CdNiF$_{4}$ (space group No. 13), start: HSE06 / spin-polarised G₀W₀@HSE06 / margin from the conduction edge up to the lowest empty d level by G0W0 from HSE06: 2.01 eV
LiVO$_{2}$ (space group No. 12) / spin-polarised G₀W₀@HSE06 / margin from the conduction edge up to the lowest empty d level by G0W0 from HSE06: 0.00 eV
SrCrO$_{2}$ (space group No. 123), start: HSE06 / spin-polarised G₀W₀@HSE06 / margin from the conduction edge up to the lowest empty d level by G0W0 from HSE06: 1.67 eV
GaCrF$_{6}$ (space group No. 148) / spin-polarised G₀W₀@HSE06 / margin from the conduction edge up to the lowest empty d level by G0W0 from HSE06: 0.00 eV